First-principles data

When AlGaSb2 (#115) is calculated with PET-OMAD-S (machine-learned potential), the unit-cell volume is 115.3 Å³ and the number of formula units Z is 1. When FeCo4In5 (P4/mmm) is calculated with DFT (PBEsol), the unit-cell volume (10 atoms) is 147.5 Å³. When Cu7Al (#187) is calculated with EAM (force field), the unit-cell volume (8 atoms) is 99.67 Å³ and the volume per atom is 12.46 Å³. When cobalt triantimonide (#204) is calculated with BEEF-vdW, the unit-cell volume (32 atoms) is 775.0 Å³. When Na2CoO2 (R-3m) is calculated with r2SCAN meta-GGA, the unit-cell volume (hexagonal axes) is 218.2 Å³, the number of formula units Z is 3 and the volume per atom is 14.55 Å³. When ScLa2SbTe6 (#8) is calculated with DFT-LDA, the unit-cell volume is 675.2 Å³, the number of atoms in the cell is 20 and the volume per atom is 33.76 Å³. When GaZnMg4 (#97) is calculated with HSE06 hybrid DFT, the unit-cell volume is 244.1 Å³ and the number of atoms in the cell is 12. When TiMo2SiC4 (P3m1) is calculated with r²SCAN+SOC, the unit-cell volume (8 atoms) is 98.30 Å³. When BaGe3 (#194) is calculated with SevenNet-l3i5 (machine-learned potential), the unit-cell volume is 216.7 Å³ and the number of atoms in the cell is 8. When C12H17Cl2NO4 (#2) is calculated with r²SCAN+rVV10, the unit-cell volume is 679.0 Å³, the number of formula units Z is 2 and the volume per atom is 9.430 Å³. We ran PET-OMat-S (machine-learned potential) on Mg3In2N4 (C2/c) and found that its unit-cell volume (Z = 4) is 499.0 Å³. When sulphur dioxide (#43) is calculated with PET-OMAD-S (machine-learned potential), the unit-cell volume (24 atoms) is 534.4 Å³. We ran r2SCAN meta-GGA on Ruddlesden–Popper Ti3Ag2La2O10 and found that its unit-cell volume is 424.3 Å³, its number of atoms in the cell is 34 and its volume per atom is 12.48 Å³. When Hf3ZrO8 (P-42m) is calculated with PET-MAD-S 1.6 (machine-learned potential), the unit-cell volume is 134.0 Å³, the number of formula units Z is 1 and the volume per atom is 11.16 Å³. When copper gallium telluride (#156) is calculated with DFT (PBEsol), the unit-cell volume is 107.7 Å³ and the number of formula units Z is 1. When TiSiO4 (F-43m) is calculated with r2SCAN meta-GGA, the unit-cell volume is 491.0 Å³ and the number of atoms in the cell is 24. When Sn2Ni2NbSc (#160) is calculated with r2SCAN meta-GGA, the unit-cell volume (hexagonal axes) is 659.9 Å³ and the number of formula units Z is 6. We ran r2SCAN meta-GGA on V6O7 (#148) and found that its unit-cell volume (hexagonal axes, Z = 3) is 391.2 Å³. When SnZn2SiP4 (#82) is calculated with Hartree-Fock+SOC, the unit-cell volume (16 atoms) is 357.0 Å³. We ran SevenNet-0 (machine-learned potential) on VTaK2S6 (#123) and found that its unit-cell volume is 217.6 Å³, its number of formula units Z is 1 and its volume per atom is 21.76 Å³. When MnFe (Pm-3m) is calculated with r2SCAN meta-GGA (remark: doubtful), the unit-cell volume is 26.72 Å³ and the number of atoms in the cell is 2. We ran r2SCAN meta-GGA on Ni4Co3Hf2 (#69) and found that its unit-cell volume (36 atoms) is 453.2 Å³. We ran PBE+D3(BJ) on AlB5As6 (#187) and found that its unit-cell volume is 229.1 Å³, its number of atoms in the cell is 12 and its volume per atom is 19.09 Å³. When W2CsO6 (#74) is calculated with r²SCAN+U, the unit-cell volume is 555.1 Å³, the number of atoms in the cell is 36 and the volume per atom is 15.42 Å³. We ran HSE06+D3(BJ) on AlClBr2 (#1) and found that its unit-cell volume (8 atoms) is 198.5 Å³ and its volume per atom is 24.81 Å³. When Ca4Co3O10 (P21/c) is calculated with r2SCAN meta-GGA, the unit-cell volume (34 atoms) is 378.4 Å³ and the volume per atom is 11.13 Å³. We ran r2SCAN meta-GGA on V12Ga3Ge (Pmmm) and found that its unit-cell volume is 214.7 Å³ and its number of atoms in the cell is 16. We ran DFT (PBEsol) on AgAl (#166) and found that its unit-cell volume (hexagonal axes, Z = 3) is 97.23 Å³ and its volume per atom is 16.20 Å³. When RuLi2Cl6 (#148) is calculated with r²SCAN+D3(BJ), the unit-cell volume (hexagonal axes) is 557.0 Å³ and the number of formula units Z is 3. We ran r2SCAN meta-GGA on InGa3As2Bi2 (#38) and found that its unit-cell volume is 458.9 Å³, its number of formula units Z is 2 and its volume per atom is 28.68 Å³. We ran LDA+U on Li2SnF6 (P-31m) and found that its unit-cell volume (9 atoms) is 91.75 Å³. We ran DFT (PBEsol) on Sc2SbAsO8 (P-1) and found that its unit-cell volume (12 atoms) is 134.0 Å³.